Computed values

Compound; Symmetry; Case; measured; Functional; Remark; Result
F6 Pd1 Rb2; Fm-3m, #225; -; -; DFT-PBEsol; -; frequency of the lowest Γ-point optical mode (negative values denote imaginary frequencies) 56.34 1/cm
As-doped MoS2 (10^18.35 cm⁻³) grown at 1000 °C with an anion share of 1; -; -; -; HSE06 defect energies with mass action; in holes, at the solubility limit; log10 of the maximum achievable doping in cm⁻³ 15.39
Zr2CoGe2; C2/m; -; -; DFT-r2SCAN; -; "G 85 GPa; modulus of elasticity 213 GPa"
Bi1 Sb1 Sr1; P2_1/m, #11; -; -; anisotropic Eliashberg theory in PBEsol; -; superconducting transition temperature from anisotropic Eliashberg theory 1.1 K
Rb2AgNbS4; Fddd; -; -; the Bethe-Salpeter equation (on r²SCAN's bands); -; "Eb^BSE (lowest singlet exciton) 1.067 eV; ΔEST 202.4 meV"
Li2Ba5CaN2; Amm2; -; -; DFT-r2SCAN; -; "ρ 3.30 g cm⁻³; energy above the convex hull of competing phases 34 meV atom⁻¹; cohesive energy of the solid 2.89 eV per atom; electronic density of states at the Fermi level N(EF) 0.65 per eV per atom"
Co1 Fe4 Mg1 O8; F-43m, #216; transition: Curie; -; r²SCAN+U fit to orders, Monte Carlo; -; TC (energy-mapping method) 165 K
Bi2 Hg1 Na4 O8; P-1, #2; -; -; DFT-r2SCAN; -; net spin moment 0.0 Bohr magnetons per atom
In1 Pb2 Rh3; P6/mmm, #191; -; -; r²SCAN+rVV10; -; net spin moment 0.0 Bohr magnetons per atom
ordered Ga0.5Al0.5P; P3m1, #156; -; -; DFT-r2SCAN; -; CBM effective mass 0.29 m_0
Fe1 Sb1 V1; F-43m, #216; pressurized to 2 GPa; Fe1 Sb1 V1 (half-Heusler, F-43m) at ambient pressure: thermal conductivity = 13 W/(m K) (298 K); DFT-PBEsol; -; "frequency of the lowest Γ-point optical mode (negative values denote imaginary frequencies) 228.2 1/cm; average lattice thermal conductivity at room temperature 25.62 W m⁻¹ K⁻¹; average κL at room temperature (isotopically pure) 25.91 W m⁻¹ K⁻¹"
MoWSe2Te2; P-6m2; 1 + 1 superlattice; -; MACE-MPA-0+D3(BJ) (machine-learned potential); -; "stiffness matrix element C44 18.80 GPa; highest Γ-point phonon frequency of the simulation cell 316.0 1/cm; Poisson's ratio from the Hill-averaged bulk and shear moduli 0.270"